DFT results

We ran LDA on W2MoSi2 (P4/mbm) and found that its volume of the conventional unit cell (10 atoms) is 139.2 Å³ and its volume per atom is 13.92 Å³.

When platinum (Fm-3m) is calculated with PBE, the volume of the unit cell (4 atoms) is 62.62 Å³.